Computed values

CaEu2B10O19 in C2, monoclinic was studied in r2SCAN shifted to the HSE06 gap, where its n (λ = 589 nm, E at 28° to a) equals 1.77, its b-axis refractive index at 589 nm equals 1.82 and its principal refractive index at 589 nm (axis inclined 29° to c) equals 2.07. C24H28LiN8S4Sm in I-4, tetragonal was studied in r2SCAN+rVV10 shifted to the HSE06 gap, where its no(589 nm) equals 1.83 and its index of refraction along c at a wavelength of 589 nm equals 1.98. C10H16N2O3S4 in C2/c, monoclinic was studied in r2SCAN+rVV10 shifted to the HSE06 gap, where its b-axis refractive index at 589 nm equals 1.76, its n (λ = 589 nm, E at 50° to a) equals 1.93 and its principal refractive index at 589 nm (axis inclined 35° to c) equals 2.08. Mg3FeSi2O8 in Pmc21, orthorhombic was studied in r2SCAN+U shifted to the HSE06 gap, where its refractive index at 589 nm for light polarized along a equals 1.70, its b-axis refractive index at 589 nm equals 1.72 and its index of refraction along c at a wavelength of 589 nm equals 1.70.